DFT results

According to PBE, Li$_{7}$O$_{2}$Br$_{3}$ [I4/mmm] has a volume of the unit cell of 405.6 Å³ and a number of atoms in the cell of 24.
According to PET-OMat-S (machine-learned potential), Ti2AlN [P63/mmc] has a unit cell volume of 106.1 Å³ and a number of atoms in the cell of 8.
At the SevenNet-0 (machine-learned potential) level, hcp Co shows a volume of the conventional unit cell of 21.56 Å³ and a number of atoms in the cell of 2.
According to PBE, GaAlNSb [Pmm2] has a unit cell volume of 76.49 Å³ and a number of formula units Z of 1.